r2SCAN+rVV10 gives tetragonal La5 Se8 Tl1 (I-4, No. 82) an avg. Bader charge (Tl) of 0.50 e, an avg. Bader charge (La) of 1.83 e and an avg. Bader charge (Se) of -1.21 e.
r2SCAN+rVV10 predicts that monoclinic K2 Mg1 Se4 Zn2 (C2/m, No. 12) has an avg. Bader charge (K) of 0.81 e, an avg. Bader charge (Mg) of 1.68 e, an avg. Bader charge (Zn) of 0.77 e and an avg. Bader charge (Se) of -1.21 e.
r2SCAN+rVV10 predicts that rhombohedral Ba2 I6 K1 Tl1 (R3, No. 146) has an avg. Bader charge (K) of 0.83 e, an avg. Bader charge (Tl) of 0.61 e, an avg. Bader charge (Ba) of 1.52 e and an avg. Bader charge (I) of -0.75 e.
r2SCAN+U gives monoclinic Ni1 O6 Rh1 Y2 (C2/m, No. 12) an avg. Bader charge (Y) of 2.24 e, an avg. Bader charge (Ni) of 1.35 e, an avg. Bader charge (Rh) of 1.56 e and an avg. Bader charge (O) of -1.23 e.